Simulation summary

Q: What does r2SCAN give for Co₂NiAl₃ (space group P4/mmm)?
A: The E_above_hull is 5 meV/atom, the atomization energy per atom is 4.73 eV/atom, the DOS at the Fermi level is 0.32 per eV per atom, the unenhanced Sommerfeld coefficient γ is 4.44 mJ/(mol K²) and the mass density is 6.17 g/cm³.

Q: What does r2SCAN give for V₆W₅Ru (space group Immm)?
A: The E_above_hull is 18 meV/atom, the atomization energy per atom is 6.34 eV/atom, the DOS at the Fermi level is 0.49 per eV per atom, the unenhanced Sommerfeld coefficient γ is 13.9 mJ/(mol K²), the mass density is 12.9 g/cm³ and the DFT+SOC formation energy is -0.152 eV/atom.

Q: What does PET-OMAD-S (machine-learned potential) give for Ti3Ga (space group Pm-3n)?
A: The lowest optical phonon frequency at Γ (imaginary shown as negative) is 131.1 cm^-1, the orientation-averaged linear thermal expansion coefficient αL(300 K) is 12.60 ×10⁻⁶ K⁻¹, the average Grüneisen parameter at 300 K is 1.694, the Cp(300 K) is 95.72 J/(mol K) and the entropy (298.15 K) is 123.28 J/(mol K).

Task: estimate the r2SCAN result for Ba₅Sr₂Nb₃O₁₅ (space group I4).
Answer: E_above_hull 28 meV/atom, atomization energy per atom 6.11 eV/atom, DOS at the Fermi level 0.38 per eV per atom, unenhanced Sommerfeld coefficient γ 22.5 mJ/(mol K²) and mass density 5.86 g/cm³

Task: estimate the r2SCAN result for Ca₂Pd₆As (space group R3̄m).
Answer: E_above_hull 0.0 meV/atom, atomization energy per atom 4.23 eV/atom, DOS at the Fermi level 0.27 per eV per atom, unenhanced Sommerfeld coefficient γ 5.67 mJ/(mol K²) and mass density 8.14 g/cm³

Q: What does PBEsol+DMFT give for MoCo₃Ge₄ (space group R3)?
A: The γel is 23.248 mJ/(mol K²).

Q: What does r2SCAN give for Sc3Zr3MnTe2 (space group P-62m)?
A: The E_above_hull is 81 meV/atom, the atomization energy per atom is 4.66 eV/atom, the DOS at the Fermi level is 0.64 per eV per atom, the unenhanced Sommerfeld coefficient γ is 13.50 mJ/(mol K²), the mass density is 6.12 g/cm³ and the DFT+SOC formation energy is -0.552 eV/atom.

Task: estimate the r2SCAN result for Hf₆CoGe₂ (space group P6̄2m).
Answer: E_above_hull 51 meV/atom, atomization energy per atom 6.15 eV/atom, DOS at the Fermi level 0.87 per eV per atom, unenhanced Sommerfeld coefficient γ 18.54 mJ/(mol K²), mass density 12.5 g/cm³ and DFT+SOC formation energy -0.524 eV/atom

Q: What does r2SCAN give for YHfPt₄Ga₂ (space group P6̄m2)?
A: The E_above_hull is 26 meV/atom, the atomization energy per atom is 5.96 eV/atom, the DOS at the Fermi level is 0.43 per eV per atom, the unenhanced Sommerfeld coefficient γ is 8.16 mJ/(mol K²), the mass density is 13.79 g/cm³ and the DFT+SOC formation energy is -1.075 eV/atom.

Q: What does r2SCAN give for Fe₃Zn₅ (space group Cmmm)?
A: The E_above_hull is 18 meV/atom, the atomization energy per atom is 2.68 eV/atom, the DOS at the Fermi level is 0.33 per eV per atom, the unenhanced Sommerfeld coefficient γ is 6.24 mJ/(mol K²) and the mass density is 8.01 g/cm³.

Task: estimate the PBEsol, quasi-harmonic to first order, at constant pressure, with the electrons' part, if any result for Ti₄N₃ (space group Pm3̄m).
Answer: constant-pressure heat capacity at 300 K calculated with PBEsol 140.7 J/(mol K)

Task: estimate the r2SCAN result for Sr₂PdSn₆ (space group Amm2).
Answer: E_above_hull 45 meV/atom, atomization energy per atom 3.51 eV/atom, DOS at the Fermi level 0.36 per eV per atom, unenhanced Sommerfeld coefficient γ 7.65 mJ/(mol K²), mass density 6.34 g/cm³ and DFT+SOC formation energy -0.485 eV/atom

Q: What does r2SCAN give for Ce3Mn2P2N3 (space group I4/mmm)?
A: The E_above_hull is 53 meV/atom, the atomization energy per atom is 5.28 eV/atom, the DOS at the Fermi level is 0.42 per eV per atom, the unenhanced Sommerfeld coefficient γ is 9.9 mJ/(mol K²) and the mass density is 7.05 g/cm³.

Task: estimate the r2SCAN, harmonic, at constant volume result for B2 ScRu.
Answer: constant-volume heat capacity at 298 K (r2SCAN, harmonic approximation) 46.8 J/(mol K)

Q: What does PBEsol+DMFT give for FeCo₃B₄ (space group Pmm2)?
A: The γel is 16.512 mJ/(mol K²).

Task: estimate the r2SCAN result for La₂Au₄SnBi (space group P3̄m1).
Answer: E_above_hull 14 meV/atom, atomization energy per atom 4.17 eV/atom, DOS at the Fermi level 0.38 per eV per atom, unenhanced Sommerfeld coefficient γ 7.20 mJ/(mol K²), mass density 11.67 g/cm³ and DFT+SOC formation energy -0.780 eV/atom

Task: estimate the a learned potential, harmonic, at constant volume, on a structure that the potential relaxed and DFT didn't result for ScInTe3 (space group R3m).
Answer: harmonic phonon heat capacity at 298 K calculated with a machine-learned potential 120.0 J/(mol K)

Task: estimate the r2SCAN result for Rh₄Si₃Sb (space group Pm).
Answer: E_above_hull 74 meV/atom, atomization energy per atom 5.50 eV/atom, DOS at the Fermi level 0.20 per eV per atom, unenhanced Sommerfeld coefficient γ 3.76 mJ/(mol K²), mass density 8.48 g/cm³ and DFT+SOC formation energy -0.707 eV/atom

Task: estimate the r2SCAN result for Ca₂V₂O₇(O₂) (space group C2/c).
Answer: heat capacity at constant volume (50 K) 62 J/(mol K), heat capacity at constant volume (100 K) 130 J/(mol K), heat capacity at constant volume (200 K) 205 J/(mol K), heat capacity at constant volume (298 K) 244 J/(mol K), heat capacity at constant volume (600 K) 294 J/(mol K) and heat capacity at constant volume (1000 K) 311 J/(mol K)

Task: estimate the r2SCAN result for BaCo₂In₉ (space group P6/mmm).
Answer: E_above_hull 15 meV/atom, atomization energy per atom 2.96 eV/atom, DOS at the Fermi level 0.18 per eV per atom, unenhanced Sommerfeld coefficient γ 5.0 mJ/(mol K²) and mass density 7.59 g/cm³

Task: estimate the PBEsol+DMFT result for Ni₅Pb (space group R32).
Answer: γel 31.128 mJ/(mol K²)

Task: estimate the r2SCAN result for CaCu₂Zn (space group P6₃/mmc).
Answer: E_above_hull 15 meV/atom, atomization energy per atom 3.01 eV/atom, DOS at the Fermi level 0.41 per eV per atom, unenhanced Sommerfeld coefficient γ 3.88 mJ/(mol K²) and mass density 5.17 g/cm³

Task: estimate the r2SCAN result for Er₂Co₂Al (space group Immm).
Answer: E_above_hull 5 meV/atom, DOS at the Fermi level 0.72 per eV per atom, unenhanced Sommerfeld coefficient γ 8.45 mJ/(mol K²), mass density 8.83 g/cm³ and non-4f contribution to the total magnetic moment 0.00 μB per formula unit

Task: estimate the r2SCAN result for Y3Ga2Al (space group Pnma).
Answer: E_above_hull 55 meV/atom, atomization energy per atom 4.22 eV/atom, DOS at the Fermi level 0.55 per eV per atom, unenhanced Sommerfeld coefficient γ 7.80 mJ/(mol K²) and mass density 4.94 g/cm³

Q: What does r2SCAN give for LaPt₃Au₂ (space group P6/mmm)?
A: The E_above_hull is 47 meV/atom, the atomization energy per atom is 5.34 eV/atom, the DOS at the Fermi level is 0.45 per eV per atom, the unenhanced Sommerfeld coefficient γ is 6.36 mJ/(mol K²), the mass density is 15.83 g/cm³ and the DFT+SOC formation energy is -0.694 eV/atom.

Q: What does r2SCAN+U+rVV10 give for AgCu₂Br₆ (space group C2/c)?
A: The E_above_hull is 97 meV/atom, the DOS at the Fermi level is 0.53 per eV per atom, the unenhanced Sommerfeld coefficient γ is 11.16 mJ/(mol K²) and the mass density is 5.01 g/cm³.

Task: estimate the r2SCAN result for AgAlO2 (space group P63/mmc).
Answer: S_vib(50 K) 4.8 J/(mol K), S_vib(100 K) 17.2 J/(mol K), S_vib(200 K) 44.8 J/(mol K), S_vib(298 K) 70.4 J/(mol K), S_vib(600 K) 128.8 J/(mol K) and S_vib(1000 K) 177.2 J/(mol K)

Task: estimate the r2SCAN result for Ag₂Cr₂USe₆ (space group C2/m).
Answer: E_above_hull 17 meV/atom, atomization energy per atom 3.87 eV/atom, DOS at the Fermi level 0.25 per eV per atom, unenhanced Sommerfeld coefficient γ 6.4 mJ/(mol K²), mass density 6.86 g/cm³ and DFT+SOC formation energy -0.836 eV/atom

Q: What does r2SCAN give for Y2In3 (space group Cmce)?
A: The E_above_hull is 123 meV/atom, the atomization energy per atom is 3.59 eV/atom, the DOS at the Fermi level is 0.71 per eV per atom, the unenhanced Sommerfeld coefficient γ is 8.30 mJ/(mol K²) and the mass density is 6.45 g/cm³.

Task: estimate the r2SCAN+rVV10 result for LaZnBi₂ (space group P4/nmm).
Answer: E_above_hull 80 meV/atom, atomization energy per atom 3.36 eV/atom, DOS at the Fermi level 0.38 per eV per atom, unenhanced Sommerfeld coefficient γ 3.60 mJ/(mol K²), mass density 9.33 g/cm³ and DFT+SOC formation energy -0.586 eV/atom

Task: estimate the PBEsol+DMFT result for HfFeCoSi (space group P4₂22).
Answer: γel 13.840 mJ/(mol K²)

Q: What does self-consistent phonons (a learned potential corrected by r2SCAN+rVV10, on DFT's structure as the potential relaxed it when warm) give for SrAs₂ (space group P2₁/c) (temperature: 300)?
A: The S_vib (300 K, SCPH, r2SCAN-corrected MLIP) is 122.7 J/(mol K), the lowest temperature of dynamical stability from SCPH with an r2SCAN-corrected MLIP is 0.0 K and the SCPH anharmonicity σ at T = 300 K excluding zero-point fluctuations (interatomic potential corrected to the r2SCAN level) is 0.25.